{"formula": "Hf2MoZn2", "sg": "Cmmm", "xc": "r2SCAN meta-GGA", "worst-axis resistivity scaling figure of merit ρ_0 × λ [×10⁻¹⁶ Ω m²]": 30.8}
{"formula": "Ti2CoGa2", "sg": "I4_1/amd", "xc": "r2SCAN meta-GGA", "worst-axis resistivity scaling figure of merit ρ_0 × λ [×10⁻¹⁶ Ω m²]": 40.5, "current spin polarisation P [%]": 20}
{"formula": "Ca2Pd4Sn3Sb", "sg": "P-4m2", "xc": "r2SCAN meta-GGA", "worst-axis resistivity scaling figure of merit ρ_0 × λ [×10⁻¹⁶ Ω m²]": 52.7}
{"formula": "DyMnSi", "sg": "Pnma", "xc": "r2SCAN meta-GGA", "worst-axis resistivity scaling figure of merit ρ_0 × λ [×10⁻¹⁶ Ω m²]": 35.8}
{"formula": "YMgIr2Ga2", "sg": "P-3m1", "xc": "r2SCAN meta-GGA", "worst-axis resistivity scaling figure of merit ρ_0 × λ [×10⁻¹⁶ Ω m²]": 69.8}
{"formula": "Ta2WMo6", "sg": "C2/m", "xc": "r2SCAN meta-GGA", "worst-axis resistivity scaling figure of merit ρ_0 × λ [×10⁻¹⁶ Ω m²]": 9.13}
{"formula": "SmScGe", "sg": "I4/mmm", "xc": "r2SCAN meta-GGA", "worst-axis resistivity scaling figure of merit ρ_0 × λ [×10⁻¹⁶ Ω m²]": 71.0, "current spin polarisation P [%]": 67}
{"formula": "D019 MoCo3", "xc": "r2SCAN meta-GGA", "worst-axis resistivity scaling figure of merit ρ_0 × λ [×10⁻¹⁶ Ω m²]": 19.2}
{"formula": "Rh5Sb", "sg": "Cmmm", "xc": "r2SCAN meta-GGA", "worst-axis resistivity scaling figure of merit ρ_0 × λ [×10⁻¹⁶ Ω m²]": 15.2}
{"formula": "La8Bi3Te4Se", "sg": "R-3m", "xc": "r2SCAN+rVV10", "worst-axis resistivity scaling figure of merit ρ_0 × λ [×10⁻¹⁶ Ω m²]": 29.3}
{"formula": "Ba4LaMg5", "sg": "P4/mmm", "xc": "r2SCAN meta-GGA", "worst-axis resistivity scaling figure of merit ρ_0 × λ [×10⁻¹⁶ Ω m²]": 30.7, "current spin polarisation P [%]": -6}
{"formula": "Pt6CuAl5", "sg": "Immm", "xc": "r2SCAN meta-GGA", "worst-axis resistivity scaling figure of merit ρ_0 × λ [×10⁻¹⁶ Ω m²]": 18.0}
{"formula": "CaSc3Ag4", "sg": "P4/mmm", "xc": "r2SCAN meta-GGA", "worst-axis resistivity scaling figure of merit ρ_0 × λ [×10⁻¹⁶ Ω m²]": 11.3}
{"formula": "Lu3As2Se", "sg": "P-3m1", "xc": "r2SCAN meta-GGA", "worst-axis resistivity scaling figure of merit ρ_0 × λ [×10⁻¹⁶ Ω m²]": 33.0}
{"formula": "CuMo6Te6", "sg": "C2", "xc": "r2SCAN+rVV10", "worst-axis resistivity scaling figure of merit ρ_0 × λ [×10⁻¹⁶ Ω m²]": 99.3}
{"formula": "In6Ga3Sn", "sg": "R32", "xc": "r2SCAN meta-GGA", "worst-axis resistivity scaling figure of merit ρ_0 × λ [×10⁻¹⁶ Ω m²]": 15.4}
{"formula": "Ti2NbSi6", "sg": "C222", "xc": "r2SCAN meta-GGA", "worst-axis resistivity scaling figure of merit ρ_0 × λ [×10⁻¹⁶ Ω m²]": 22.5}
{"formula": "Cu2Ti5S10", "sg": "P-1", "xc": "r2SCAN meta-GGA", "worst-axis resistivity scaling figure of merit ρ_0 × λ [×10⁻¹⁶ Ω m²]": 58.1}
{"formula": "K3NpZr2S6", "sg": "C2/m", "xc": "r2SCAN meta-GGA", "worst-axis resistivity scaling figure of merit ρ_0 × λ [×10⁻¹⁶ Ω m²]": 468}
{"formula": "YMg2CuAu4", "sg": "R-3m", "xc": "r2SCAN meta-GGA", "worst-axis resistivity scaling figure of merit ρ_0 × λ [×10⁻¹⁶ Ω m²]": 18.0}
{"formula": "SrIrPdAl5", "sg": "Imm2", "xc": "r2SCAN meta-GGA", "worst-axis resistivity scaling figure of merit ρ_0 × λ [×10⁻¹⁶ Ω m²]": 21.5}
{"formula": "Sc3PTe2", "sg": "C2/m", "xc": "r2SCAN meta-GGA", "worst-axis resistivity scaling figure of merit ρ_0 × λ [×10⁻¹⁶ Ω m²]": 40.4}
{"formula": "MgPd2Ga2", "sg": "P4/mbm", "xc": "r2SCAN meta-GGA", "worst-axis resistivity scaling figure of merit ρ_0 × λ [×10⁻¹⁶ Ω m²]": 21.4}
{"formula": "Ba4RhI2Cl", "sg": "P2/m", "xc": "r2SCAN+rVV10", "worst-axis resistivity scaling figure of merit ρ_0 × λ [×10⁻¹⁶ Ω m²]": 130}
{"formula": "SrPdAuSi2", "sg": "I-4m2", "xc": "r2SCAN meta-GGA", "worst-axis resistivity scaling figure of merit ρ_0 × λ [×10⁻¹⁶ Ω m²]": 13.9}
{"formula": "Mg2IrGa6", "sg": "P-3m1", "xc": "r2SCAN meta-GGA", "worst-axis resistivity scaling figure of merit ρ_0 × λ [×10⁻¹⁶ Ω m²]": 19.2}
{"formula": "HfTaFe", "sg": "I4mm", "xc": "r2SCAN meta-GGA", "worst-axis resistivity scaling figure of merit ρ_0 × λ [×10⁻¹⁶ Ω m²]": 12.7, "current spin polarisation P [%]": 9}
{"formula": "Ca2Mg5As3N2", "sg": "I4/mmm", "xc": "r2SCAN meta-GGA", "worst-axis resistivity scaling figure of merit ρ_0 × λ [×10⁻¹⁶ Ω m²]": 64.5}
{"formula": "SrAu9Zn2", "sg": "I41/amd", "xc": "r2SCAN meta-GGA", "worst-axis resistivity scaling figure of merit ρ_0 × λ [×10⁻¹⁶ Ω m²]": 19.2}
{"formula": "LaScPt2Al", "sg": "I-4m2", "xc": "r2SCAN meta-GGA", "worst-axis resistivity scaling figure of merit ρ_0 × λ [×10⁻¹⁶ Ω m²]": 32.4}
{"formula": "ScRhIrSn", "sg": "I-4m2", "xc": "r2SCAN meta-GGA", "worst-axis resistivity scaling figure of merit ρ_0 × λ [×10⁻¹⁶ Ω m²]": 67.9}
{"formula": "Sc3Ru4Ga", "sg": "P4/mmm", "xc": "r2SCAN meta-GGA", "worst-axis resistivity scaling figure of merit ρ_0 × λ [×10⁻¹⁶ Ω m²]": 9.64}